Computed values

Rb2KIrCl6 in I4/m
functional: PET-MAD-S 1.6 (machine-learned potential)
energy of formation: -1.7 eV per atom

Zr3TiIn in Cmcm
functional: r²SCAN
electrons per atom (filled shells, In 5p): 2.4
band centre from the Fermi level (filled shells, In 5p): -2.14 eV